Computed values

According to DFT-r2SCAN, K<sub>2</sub>AgTaO<sub>4</sub> (P4/mmm) has a V/N of 16.0 A^3/atom.
At the DFT-r2SCAN level, Li3Ti4O9 (P1) (no spin) shows a volumetric mass density of 3.60 g/cm3, a cohesive energy per atom of 6.05 eV per atom and a density of states at the Fermi energy of 0.097 per eV per atom.